Au2SiSe3 (Cmc2_1) by PET-OMAD-S (machine-learned potential) → ΔEf -0.14 eV/atom
Hf3Ni2Zn3 (P-62m) by r2SCAN → ΔEf -0.36 eV/atom
YGaF6 (Fm-3m) by PET-MAD-S 1.6+D3(BJ) (machine-learned potential) → longitudinal sound velocity vl (polycrystalline) 6.580 km s⁻¹, speed of sound (shear waves, polycrystal) 3.391 km s⁻¹, Debye temperature ΘD from the average sound velocity 442.6 K
Mo2Se (P-3m1), with the lattice vectors of Bi2Se by rev-vdW-DF2 → density of states N(E) averaged over approximately EF ± 0.2 eV 1.250 states/eV per atom
K3Sc2CrSe6 (C2/m) by r2SCAN+rVV10 → magnetisation μ0M 0.12 T
Li2SrGeS4 (I-42m), Al_Ge defect, defect formation energy minimized over growth conditions by r2SCAN with HSE06 band edges → formation energy (EF = Eg/2) 0.10 eV
C16H10FNOS (P-1) by r2SCAN+rVV10 → principal EFG component Vzz at the F site 27.1 ×10²¹ V/m², asymmetry parameter η of the F EFG tensor 0.21
Zn2SiO4 (Pnma) by HSE06 → calculated direct band gap 4.68 eV, bandgap calculated with spin–orbit coupling (SOC) 4.68 eV [expt.: Zn2SiO4 (willemite, R-3): band gap 5.4 eV]
HfC(001) covered by Sr(111) by r2SCAN+rVV10 → work of separation 1.23 J m-2, work of adhesion (capped at twice the metal surface energy) 0.86 J m-2, Young's contact angle 0 °, interfacial distance 2.67 Å
La5Si2BO13 (Pm) by HSE06 → calculated energy band gap 6.13 eV
alpha-quartz GeO2 (P3_121), S_O defect by HSE06 (remark: the host may rearrange around S_O(+2)) → (+2/+1) defect level above the top of the valence band 1.25 eV, (+2/+1) defect level below the bottom of the conduction band 4.21 eV
Ti2NiAu (P4mm) by r2SCAN (remark: metallic, and in good metals electrons carry most of the heat) → electronic thermal conductivity from the Wiedemann–Franz law at 300 K 30 W/m-K, bulk modulus divided by modulus of rigidity 2.46, longitudinal sound velocity 5.01 km s⁻¹, shear sound velocity 2.57 km s⁻¹, Debye-averaged speed of sound 2.88 km s⁻¹, Debye temperature 347 K, minimum lattice thermal conductivity κ_min 0.92 W/m-K